Computed values

Compound, Space group, Theory, Remark, Result
Ag2InGaTe4, I-4, HSE06 + spin-orbit coupling, -, thermoelectric power of the undoped crystal at 600 K -512 uV/K; thermoelectric power of the undoped crystal at 900 K -329 uV/K
ordered AgGa0.5Al0.5Te2, I-4, HSE06 + spin-orbit coupling, -, thermoelectric power of the undoped crystal at 900 K -389 uV/K
Ba2Sb2O2Se3, C2/m, HSE06 + spin-orbit coupling, -, Seebeck coefficient along the most conductive principal axis at 900 K without doping -460 uV/K; undoped Seebeck coefficient along the second-best conducting direction at 900 K 839 uV/K; Seebeck coefficient S of the undoped material at 900 K along the principal axis of lowest conductivity 695 uV/K
In3BiS4, Cc, HSE06 + spin-orbit coupling, -, Seebeck coefficient along the most conductive principal axis at 600 K without doping -755 uV/K; Seebeck coefficient along the most conductive principal axis at 900 K without doping -550 uV/K; undoped Seebeck coefficient along the second-best conducting direction at 600 K -629 uV/K; undoped Seebeck coefficient along the second-best conducting direction at 900 K -477 uV/K; Seebeck coefficient S of the undoped material at 600 K along the principal axis of lowest conductivity -734 uV/K; Seebeck coefficient S of the undoped material at 900 K along the principal axis of lowest conductivity -540 uV/K
BiMg2SrSb, P3m1, r²SCAN + spin-orbit coupling, "The undoped crystal's own electrons and holes change the coefficient by 10 μV/K or more up to 10¹⁸ per cm³ at 900 K, and the second set's often at heavier doping and lower temperature too. Those values hang on the gap, and on giving electrons and holes the same relaxation time. r2SCAN usually makes a gap too narrow. HSE06 gives these bands a gap of 0.86 eV", Seebeck coefficient along a at zero doping and T = 600 K -189 uV/K; Seebeck coefficient along a at zero doping and T = 900 K -181 uV/K; intrinsic S_cc(600 K) 390 uV/K; intrinsic S_cc(900 K) 291 uV/K
InMgAgSe3, Cm, HSE06 + spin-orbit coupling, -, thermoelectric power of the undoped crystal at 900 K -422 uV/K
cubic perovskite RbHgF3, Pm-3m, r²SCAN + spin-orbit coupling, "The undoped crystal's own electrons and holes change the coefficient by 10 μV/K or more up to 10¹⁸ per cm³ at 900 K, and the second set's often at heavier doping and lower temperature too. Those values hang on the gap, and on giving electrons and holes the same relaxation time. r2SCAN usually makes a gap too narrow. HSE06 gives these bands a gap of 2.21 eV", thermoelectric power of the undoped crystal at 600 K -287 uV/K; thermoelectric power of the undoped crystal at 900 K -181 uV/K
α-NaFeO2-type HfSrN2, -, r²SCAN + spin-orbit coupling, "The undoped crystal's own electrons and holes change the coefficient by 10 μV/K or more up to 10¹⁸ per cm³ at 600 K and up to 10¹⁹ at 900 K, and the second set's often at heavier doping and lower temperature too. Those values, of which some even have their sign reversed, hang on the gap, and on giving electrons and holes the same relaxation time. r2SCAN usually makes a gap too narrow. HSE06 gives these bands a gap of 1.13 eV", Seebeck coefficient along a at zero doping and T = 300 K -247 uV/K; Seebeck coefficient along a at zero doping and T = 600 K -180 uV/K; Seebeck coefficient along a at zero doping and T = 900 K -151 uV/K; intrinsic S_cc(300 K) -730 uV/K; intrinsic S_cc(600 K) -435 uV/K; intrinsic S_cc(900 K) -316 uV/K